DFT results

| Formula | Symmetry | System | Functional | Remark | Electron band mass [m₀] |
|---|---|---|---|---|---|
| C5H6AgNO3 | #14 | - | r2SCAN+rVV10 | - | 3.70 |
| GdCrSO6 | P-31c | - | r2SCAN+U | - | 6.40 |
| Ce2N2Te | #164 | - | r2SCAN meta-GGA | - | 2.31 |
| TlIn2NpCl6 | #12 | - | r2SCAN+rVV10 | - | 1.50 |
| CaHfSi2O7 | #5 | - | GGA-PBEsol | - | 0.55 |
| La3O4Cl | #123 | - | r2SCAN meta-GGA | - | 0.64 |
| C14H14MnN4O4 | #45 | - | r2SCAN+rVV10 | - | 5.50 |
| NaLiNb2Se4 | #164 | - | r2SCAN meta-GGA | - | 0.58 |
| Na2Zn2AsP | #115 | - | GGA-PBEsol | doubtful: the gap is so narrow that the bands may be inverted | 0.02 |
| Ba3Be3As2PH3 | #146 | +2.4% biaxial strain in the (10-10) plane, other dimensions held | r2SCAN meta-GGA | doubtful | 0.76 |
| pyrochlore-type La2Zr2O7 | - | +1% biaxial strain in the (001) plane | r2SCAN meta-GGA | - | 1.08 |
| CdAsO2Cl | #11 | - | GGA-PBEsol | - | 0.77 |
| Cs2ZnO2 | #14 | - | r2SCAN meta-GGA | - | 0.42 |
| GeSi6C7 | #119 | - | rev-vdW-DF2 | doubtful | 0.33 |
| Ca2Zr3O8 | #12 | - | r2SCAN meta-GGA | - | 1.20 |
| RbTlS | #62 | - | r2SCAN+rVV10 | - | 0.61 |